Simulation summary

Crystal	Space group	experimental value	Theory	E<sub>g</sub> (r2SCAN, no SOC) [eV]
zirconium disulfide	R-3m	ZrS2 (P-3m1): band gap 1.82 eV	r2SCAN meta-GGA	1.11